KCoVO4 (I-4) by r2SCAN+U -> max. atomic moment 2.48 Bohr magnetons, magnetization 0.00 T, E(lowest non-FM order) − E(FM) -4 meV per magnetic atom
UPtAs (P-3m1) by r²SCAN -> max. atomic moment 2.55 Bohr magnetons, magnetization 0.00 T, absolute DOS spin polarization at E_F 0.0 %, E(lowest non-FM order) − E(FM) -16 meV per magnetic atom
U2Ru3Ga (R-3m) by GGA-PBEsol (remark: the magnetic order is undecided) -> max. atomic moment 0.24 Bohr magnetons, magnetization 0.05 T, absolute DOS spin polarization at E_F 25 %, E(lowest non-FM order) − E(FM) 0.0 meV per magnetic atom
NaVH4 (P21/m) by r²SCAN (remark: the magnetic order is undecided) -> max. atomic moment 1.33 Bohr magnetons, magnetization 0.49 T, absolute DOS spin polarization at E_F 100 %, E(lowest non-FM order) − E(FM) 0.0 meV per magnetic atom
Li2FeF4 (P41) by r2SCAN+U (remark: the magnetic order is undecided) -> max. atomic moment 3.43 Bohr magnetons, magnetization 0.63 T, E(lowest non-FM order) − E(FM) 0.0 meV per magnetic atom
NaO2 (Immm) by r²SCAN -> max. atomic moment 0.33 Bohr magnetons, magnetization 0.30 T, E(lowest non-FM order) − E(FM) 5 meV per magnetic atom
Li11Mn2O7 (P1) by GGA-PBE -> max. atomic moment 3.37 Bohr magnetons, magnetization 0.00 T, E(lowest non-FM order) − E(FM) -29 meV per magnetic atom
CrIr (P4/mmm) by r²SCAN -> max. atomic moment 2.63 Bohr magnetons, magnetization 0.00 T, absolute DOS spin polarization at E_F 0.0 %, E(lowest non-FM order) − E(FM) -234 meV per magnetic atom